Calculated properties

Within r²SCAN, tetragonal AgSrPoF in #129 is found to have an energy separation between the two highest valence bands of 0.00 eV.
Within r2SCAN+rVV10, rhombohedral BaPb2C2O6F2 in #166 is found to have an energy separation between the two highest valence bands of 0.05 eV.